DFT results

At the r²SCAN level, Sc$_6$Ru$_5$Ga [Immm] shows a bulk modulus B$_0$ of 140 GPa.

According to r²SCAN, Sc$_3$ZnAl$_3$Ge$_2$ [P$\bar{6}$2m] has a bulk modulus B$_0$ of 96 GPa.

According to GGA-PBEsol, TiHf$_2$NbC$_4$ [Pmm2] has a bulk modulus B$_0$ of 270 GPa.

At the r²SCAN level, Pd3Cu2Zn [P4/mmm] shows a bulk modulus B$_0$ of 170 GPa.

According to r²SCAN, Pd$_8$Sn [I4/mmm] has a bulk modulus B$_0$ of 178 GPa.

According to r2SCAN+U, BaMn$_2$O$_4$ [P2$_1$/m] has a bulk modulus B$_0$ of 99 GPa.

According to r²SCAN, Cu$_3$Mo$_2$O$_8$(OH)$_2$ [P$\bar{1}$] has a bulk modulus B$_0$ of 40 GPa.

According to PET-OMat-S (machine-learned potential), Hg$_2$Zn$_2$Se$_3$Te [P$\bar{4}$m2] has a bulk modulus B$_0$ of 46 GPa.